When a substitutionally disordered alloy of YSi0.5Co0.5 in Cmcm is calculated with DFT (r2SCAN), the ⟨d_NN(Si–Si)⟩ is 2.43 Å, the mean nearest-neighbor Si–Co bond distance is 2.40 Å and the ⟨d_NN(Co–Co)⟩ is 2.24 Å. When the a-Lu2Ti2O7/GaN heterojunction is calculated with r²SCAN with hybrid band edges (remark: a learned potential made the glass), the hole injection barrier is 0.97 eV.